Computed values

r2SCAN run on WMn₂Ni₉ (P4/mmm, no. 123) finished: resistivity times mean free path along worst axis = 178 ×10⁻¹⁶ Ω m²
r2SCAN+U run on CuCoGaO₄ (Imma, no. 74) finished: field gradient Vzz (Cu) = -1.69 ×10²¹ V/m², field gradient's asymmetry (Cu) = 0.20, quadrupole coupling size (Cu) = 8.97 MHz, highest NQR line (Cu) = 4.51 MHz, field gradient Vzz (Co) = -3.31 ×10²¹ V/m², field gradient's asymmetry (Co) = 0.01
r2SCAN+rVV10 run on cubic Cu(100) grown on tetragonal BaHfN₂(001) finished: shortest distance across = 1.87 Å
r2SCAN+rVV10 run on Sn₃Te (P4/mmm, no. 123) finished: formation energy = -0.07 eV per atom
r2SCAN with the coupling to phonons run on Ti6C5 (C2/m) finished: Sommerfeld coefficient γ in r2SCAN = 8.67 mJ/(mol K²)
r2SCAN run on YCuAgIn (F-43m) finished: volume = 19.6 Å³ per atom
r2SCAN+rVV10 shifted to the HSE06 gap run on C12H8Ag3N3O7 (P-1) finished: onset of direct absorption at 1 per μm = 3.26 eV, theoretical onset above band gap = 0.09 eV, onset of direct absorption at 10 per μm = 4.70 eV, direct absorption at 589 nm = 0.00 per μm, efficiency of an ideal solar cell 0.5 μm thick by direct absorption = 2.2 %
PBEsol run on MgSiF6 (Fm-3m) finished: volume = 12.3 Å³ per atom